DFT results

r2SCAN predicts that intermetallic Pt9In2Bi (space group P4/mmm) has an abs. cross section per particle volume (small sphere in water, 400–700 nm) of 9.8 μm²/μm³ and an abs. cross section per particle volume (small sphere in water, 700–1350 nm) of 2.2 μm²/μm³.